r²SCAN gives a ZrFe₄Si₂(110) slab (Pnnm) a meta-GGA (r2SCAN) adsorption energy for *O of -1.262 eV. r²SCAN gives a Pd₃Te₂(130) slab (Cmcm) (slab: large) a meta-GGA (r2SCAN) adsorption energy for *O of 2.26 eV, a ΔE_ads(CO) at the r²SCAN level of -0.51 eV and an atomic oxygen adsorption energy minus CO adsorption energy from the r²SCAN meta-GGA of 2.773 eV.